Cu4Au5Ge (P4/mmm) was studied in r2SCAN, where its Ge 4p electron count per atom (filled states) equals 2.6 and its occupied Ge 4p band center relative to the Fermi level equals -4.05 eV.